First-principles data

* tetragonal FePt(100)/cubic KHgF3(110) contact: r2SCAN+rVV10 with HSE06 band edges (remark: this method failed a lab check: a barrier's change between two metals on one substrate) electron Schottky barrier 0.08 eV, hole Schottky barrier 2.09 eV
* hexagonal MoN(10-10)/tetragonal Ba2SnO4(001) contact: r2SCAN+rVV10 with HSE06 band edges (remark: this method failed a lab check: a barrier's change between two metals on one substrate) electron Schottky barrier 0.776 eV, hole Schottky barrier 3.65 eV
* AlB2-type YSi2(11-20)/monoclinic BeP2(110) contact: r2SCAN+rVV10 with HSE06 band edges (remark: this method failed a lab check: a barrier's change between two metals on one substrate) electron Schottky barrier 0.77 eV, hole Schottky barrier 0.78 eV
* GaPO4(01−12) covered by Ag(001): r2SCAN+rVV10 with HSE06 band edges electron Schottky barrier 2.35 eV
* fcc Al(111)/rhombohedral Tl2O(0001) contact: r2SCAN+rVV10 with HSE06 band edges (remark: this method failed a lab check: a barrier's change between two metals on one substrate) electron Schottky barrier -0.0905 eV, hole Schottky barrier 1.05 eV
* Mo5Si3/Ge(110) Schottky contact: r2SCAN with HSE06 band edges electron Schottky barrier 0.541 eV, hole Schottky barrier 0.112 eV
* Co/Cd2SeTe(001) Schottky contact: r2SCAN with HSE06 band edges (remark: this method failed a lab check: a barrier's change between two contacts on one III–V crystal; this method failed a lab check: a barrier's change between two nitrides or other such compounds on Si or Ge) electron Schottky barrier 0.33 eV, hole Schottky barrier 0.77 eV
* P-6m2 MoP(10-10) on P42/mnm MgSb2O6(100): r2SCAN+rVV10 with HSE06 band edges (remark: this method failed a lab check: a barrier's change between two metals on one substrate) electron Schottky barrier 0.00 eV, hole Schottky barrier 3.27 eV
* LaCu2/Ga2AsSb(110) Schottky contact: r2SCAN with HSE06 band edges (remark: this method failed its lab check) electron Schottky barrier 0.11 eV, hole Schottky barrier 0.30 eV
* Nb2O5(111) covered by Sb(0001): r2SCAN+rVV10 with HSE06 band edges electron Schottky barrier 0.79 eV
* PdTe2–PdS2 monolayer interface: r2SCAN+rVV10 with HSE06 band edges (remark: this method failed a lab check: a barrier's change between two contacts, against spectra) electron Schottky barrier 0.707 eV, hole Schottky barrier 1.53 eV
* MgIr2 on GaN(000-1): r2SCAN with HSE06 band edges (remark: this method failed its lab check) electron Schottky barrier 1.65 eV, hole Schottky barrier 1.50 eV